First-principles data

crystal, space group, case, theory, remark, result
NiGa3O3, P321, -, r²SCAN, -, enthalpy of formation -1.5 eV per atom
rhombohedral CSV2, "R-3m, #166", -, r²SCAN, -, number of 3d electrons per vanadium atom in filled states 3.8; centre of gravity of the occupied V 3d states with respect to the Fermi energy -2.96 eV; number of 2p electrons per carbon atom in filled states 3.4; centre of gravity of the occupied C 2p states with respect to the Fermi energy -4.52 eV; number of 3p electrons per sulfur atom in filled states 4.7; centre of gravity of the occupied S 3p states with respect to the Fermi energy -4.91 eV
monoclinic Ba2BiO6Ta, -, -1% uniaxial strain along [100], rev-vdW-DF2, -, volume per atom 16 Å^3/atom
cubic Cu3Po4Ta, "P-43m, #215", -, r2SCAN+rVV10, -, m_e* 0.85 mₑ
Ag2Al2Se3S, C2, -, r²SCAN, -, electron density-of-states effective mass 0.19 mₑ; effective density of states in the conduction band at 300 K 2.1e+18 cm⁻³; energy offset of the second conduction band from the first 0.93 eV; hole eff. mass 1.4 mₑ; hole density-of-states effective mass 2.6 mₑ; effective valence band density of states (300 K) 1e+20 cm⁻³
monoclinic Hf2Se8TiZr, "C2/m, #12", -, r2SCAN+rVV10, -, lowest zone-center optical phonon frequency (negative if imaginary) 38.70 1/cm
tetragonal Pd5Ti2Zr, "P4mm, #99", -, r²SCAN, -, volume per atom 16 Å^3/atom
monoclinic Au2MgNiO6, "C2/c, #15", -, r2SCAN+U, -, single-crystal elastic constant C46 6.7 GPa
hexagonal yttrium(III) selenite, "P6_3/m, #176", -, r²SCAN, -, energy separation between the two highest valence bands 0.00 eV
triclinic O8SbZr3, "P1, #1", -, r²SCAN, -, calculated electronic band gap 3.5 eV
monoclinic C7H5MgNO5, "P2_1/c, #14", -, HSE, -, calculated electronic band gap 4.6 eV
monoclinic Pd5Ru, "C2/m, #12", +1.6% uniaxial strain along [100], GGA-PBEsol, -, DOS within ~0.2 eV of E_F 1.621 states/eV per atom; energy relative to the unstrained structure 2.559 meV atom⁻¹; uniaxial stress σ (positive in tension) 3.541 GPa
MgGe2O5, P-1, "Sb on Ge's site, site 1b at 0 0 0.5", r2SCAN with HSE06 band edges, -, number of unpaired electrons in the +1 charge state 0.00; number of unpaired electrons in the 0 charge state 1; number of unpaired electrons in the -1 charge state 0.00
AgZn2GaSe4, I-42m, -, r²SCAN, signs depend on the cell's orientation, nonlinear optical coefficient d14 -34.6 pm/V
triclinic C22H28K2O14, "P-1, #2", -, r2SCAN+rVV10, -, calculated electronic band gap 3.0 eV
rhombohedral Cu2SiSr, "R-3m, #166", -, r²SCAN, -, Cu quadrupolar coupling constant C_Q (absolute value) 37.1 MHz; highest pure quadrupole resonance frequency of copper 18.6 MHz; zz component of the Si electric-field-gradient tensor in its principal axis system 2.19 ×10²¹ V/m²; asymmetry parameter of the electric field gradient at Si 0.00